crystal; space group; system; functional; remark; result
IrSbS; #29; -; DFT-r2SCAN; -; "1D u_rms(Ir) at 298 K 0.052 angstrom; 1D u_rms(Sb) at 298 K 0.056 angstrom; 1D u_rms(S) at 298 K 0.062 angstrom"
SbBr; P21/m; (10-1) surface; r2SCAN+rVV10; -; surface ionization potential 5.93 eV
ZnAuCu2; #123; -; DFT-r2SCAN; -; "reflectivity at 450 nm 50 %; reflectivity at 550 nm 62 %; reflectivity at 633 nm 81 %; reflectivity at 650 nm 84 %"
C10H17BN4O5; #4; -; r2SCAN+rVV10; -; "electron effective mass mn* (density of states) 12 m_0; conduction-band effective DOS at 300 K 1e+21 cm⁻³; E_CB2 − E_CB1 0.00 eV; valence band DOS mass 24 m_0; Nv at 300 K 2.9e+21 cm⁻³; energy offset between the first and second valence bands 0.00 eV"
chalcopyrite cadmium germanium diarsenide; -; holes in the valence band; HSE06 + SOC; -; "highest power factor normalised by the relaxation time at 300 K 6.4 ×10¹⁰ W/(m K² s); highest power factor normalised by the relaxation time at 600 K 23 ×10¹⁰ W/(m K² s); highest power factor normalised by the relaxation time at 900 K 45 ×10¹⁰ W/(m K² s)"
Zn12CuMn2; #47; -; DFT-r2SCAN; -; "electron occupation of the 3d subshell per manganese atom 5.7; centroid of the occupied Mn 3d PDOS (EF = 0) -3.16 eV; electron occupation of the 3d subshell per copper atom 9.8; centroid of the occupied Cu 3d PDOS (EF = 0) -3.30 eV; electron occupation of the 3d subshell per zinc atom 10; centroid of the occupied Zn 3d PDOS (EF = 0) -7.76 eV"
RbLiMoO4 (lithium rubidium molybdate); #9; -; DFT-r2SCAN; -; "electron effective mass in a direction tilted 6 degrees from the perpendicular to the ab plane 6.0 m_0; electron effective mass along b 15 m_0; effective mass of electrons at an angle of 6° to the crystallographic a axis 16 m_0"
GaIn3SeS3; #6; -; PET-OMat-S (machine-learned potential); -; bulk modulus K 14 GPa
C20H15BrO3S; #4; -; r2SCAN+rVV10 shifted to the HSE06 gap; -; "nb(589 nm) 1.74; index of refraction at 9° to the a-axis for a wavelength of 589 nm 1.84; principal refractive index at 589 nm (axis nearly normal to the ab plane) 2.07"
TaZrHf2S8; #8; selenium on the sulfur site (Se_S) (site 6 of 8), 1 of 16 replaced; rVV10; -; substitution energy E_sub 0.61 eV
PtGe13Si17P; Pm; -; DFT-r2SCAN; -; "average Pt Bader charge -1.42 e; average Ge Bader charge -0.18 e; average Si Bader charge 0.27 e; average P Bader charge -0.82 e"
Cu2AgTlBr4; #23; -; r2SCAN+rVV10; -; "electric field gradient Vzz at Tl 2.79 ×10²¹ V/m²; Tl-site field-gradient asymmetry parameter 0.18; electric field gradient Vzz at Ag -2.91 ×10²¹ V/m²; Ag-site field-gradient asymmetry parameter 0.19; electric field gradient Vzz at Cu -6.97 ×10²¹ V/m²; Cu-site field-gradient asymmetry parameter 0.21"
AlV4GeC2; #187; -; DFT-r2SCAN; metallic, and in good metals electrons carry most of the heat; "bulk-to-shear modulus ratio 1.49; longitudinal sound velocity vL 7.96 km/s; transverse sound velocity 4.74 km/s; Debye velocity 5.24 km/s; ΘD 686 K; κL,min 1.9 W m-1 K-1"
EuCO3; Pnma; -; DFT-r2SCAN; -; "formation energy relative to the convex hull 0.0 meV per atom; cohesion energy 6.06 eV/atom; density 5.49 g/cm^3"
CuBa2O3; #71; ruthenium on the copper site (Ru_Cu), 1 of 5 replaced; DFT-r2SCAN; -; "N(E) within ~0.4 eV of EF 0.106 states/eV per atom; spin polarization ratio near the Fermi energy -1.09 %; net magnetic moment of the simulation cell (spin only) 4 Bohr magnetons; highest spin magnetic moment among all atomic sites 1.782 Bohr magnetons"
VMg2O3; #164; -; r2SCANh; -; volume 9.4 Å³ per atom
Ni2Rh3Pt4; C2/m; -; DFT-r2SCAN; -; "electric field gradient Vzz at Ni -0.85 ×10²¹ V/m²; Ni-site field-gradient asymmetry parameter 0.87; Ni quadrupolar coupling constant CQ (absolute value) 3.35 MHz; maximum nickel nuclear quadrupole resonance (NQR) frequency 1.87 MHz"
Zn3Cd2S2Se3; #44; -; DFT-HSE06; -; calculated Eg^dir 2.000 eV
Ga2ZnMg8; #12; -; DFT-r2SCAN; -; "imaginary part of the interband dielectric function at 3 eV 8.5; imaginary part of the interband dielectric function at 5 eV 1.4"
CoCuSrF6; #5; -; r2SCAN+U; without LO-TO splitting; maximum zone-center phonon frequency (no LO-TO splitting) 465 1/cm
AlMnLaGe2; #119; -; DFT-r2SCAN; -; "electric field gradient Vzz at La 0.99 ×10²¹ V/m²; La-site field-gradient asymmetry parameter 0.00; La quadrupolar coupling constant CQ (absolute value) 4.91 MHz; maximum lanthanum nuclear quadrupole resonance (NQR) frequency 1.05 MHz; electric field gradient Vzz at Mn -2.11 ×10²¹ V/m²; Mn-site field-gradient asymmetry parameter 0.00"
V3As2; #83; -; DFT-r2SCAN; -; net spin moment 0.20 μ_B/atom
Li3PSe4 (lithium tetraselenophosphate); #31; pressure: 3 GPa; DFT-r2SCAN; -; volume 21.2 Å³ per atom
khatyrkite (copper dialuminide); -; (1 0 0)-oriented surface, top layer Cu, then Al and, on the other side, top layer Al, then Al; DFT-r2SCAN; -; "avg. surface energy γs 1.52 J m-2; mean surface stress (fxx + fyy)/2 (tension positive) 0.0 N/m"